- orthorhombic GaSr<sub>2</sub>AsSe<sub>5</sub> (Cmc2<sub>1</sub>, No. 36): r2SCAN+rVV10 cell volume (Z = 4) 921.2 Å³
- tetragonal Ga<sub>2</sub>Ni<sub>5</sub>Mn (I4/mmm, No. 139): MACE-MPA-0 (machine-learned potential) (remark: not the ground state) cell volume 191.0 Å³, number of atoms in the cell 16
- LiZnPO4 (Cc): r²SCAN cell volume (224 atoms) 2677 Å³
- tetragonal ZnNiLaGe<sub>2</sub> (I-4m2, No. 119): r²SCAN cell volume (Z = 2) 181.8 Å³
- orthorhombic Sn<sub>2</sub>AlVMn (Cmce, No. 64): GGA-PBE cell volume 709.2 Å³, number of atoms in the cell 40
- AgAlSiSe4 (I-4): LDA cell volume 332.9 Å³, number of formula units Z 2
- hexagonal WTaS<sub>4</sub> (P-6m2, No. 187): LDA cell volume 105.5 Å³, number of formula units Z 1
- Zn2AlSbN4 (Pc): r2SCAN+rVV10 cell volume (Z = 2) 193.4 Å³